| crystal | functional | conventional cell volume [Å³] | number of atoms in the cell |
|---|---|---|---|
| monoclinic BiBa$_{2}$SbO$_{6}$ | SevenNet-0 (machine-learned potential) | 325.0 | 20 |